Computed values

* V0.35Ti0.65O2 (Pnma), random alloy: HSE06 computed band gap E$_g$ 2.5 eV
* BiSr$_2$BaLi$_3$Sb$_2$ (Amm2, #38): r²SCAN+rVV10 energy above hull (E$_{hull}$) 42 meV atom⁻¹, cohesive energy 3.19 eV per atom, crystallographic density D$_x$ 4.86 g/cm^3, E$_{form}$ (SOC) -1.055 eV per atom